Calculated properties

Within r²SCAN+SOC, LaCoAsN (space group P4/nmm) is found to have a spin-only saturation magnetization μ₀M_s of 0.11 T.

Within r²SCAN+SOC, RbVBrCl4 (space group C2/m) is found to have a spin-only saturation magnetization μ₀M_s of 0.05 T.

Within r²SCAN+SOC, MnInCl₆ (space group C2) is found to have a spin-only saturation magnetization μ₀M_s of 0.24 T.

Within r²SCAN+SOC, TaVFe₂ (space group P4/mmm) is found to have a spin-only saturation magnetization μ₀M_s of 0.47 T.

VSiF₆ (space group R3̄) was studied in r²SCAN+SOC, where its spin-only saturation magnetization μ₀M_s equals 0.38 T.

Within r²SCAN+SOC, Eu₂(CN₂)Br₂ (space group C2/m) is found to have a spin-only saturation magnetization μ₀M_s of 1.04 T.

Within r²SCAN+SOC, La₂CrRh₃As₄ (space group P4̄m2) is found to have a spin-only saturation magnetization μ₀M_s of 0.18 T.

Within r²SCAN+SOC, Mn₃Fe (space group Cmcm) is found to have a spin-only saturation magnetization μ₀M_s of 1.14 T.

TiFePd₁₄ (space group P4/mmm) was studied in r²SCAN+SOC, where its spin-only saturation magnetization μ₀M_s equals 0.26 T.

Within r²SCAN+SOC, Cr₂Pt₆B (space group Fm3̄m) is found to have a spin-only saturation magnetization μ₀M_s of 0.66 T.

Fe₅Pt₄ (space group I4/mmm) was studied in r²SCAN+SOC, where its spin-only saturation magnetization μ₀M_s equals 1.57 T.

FeNi₃ (space group I4/mmm) was studied in r²SCAN+SOC, where its spin-only saturation magnetization μ₀M_s equals 1.38 T. In experiments on FeNi3 (fcc), the saturation magnetisation is 1.265 T (300 K).

Mn₂Ni₃Ga (space group P3̄m1) was studied in r²SCAN+SOC, where its spin-only saturation magnetization μ₀M_s equals 1.53 T.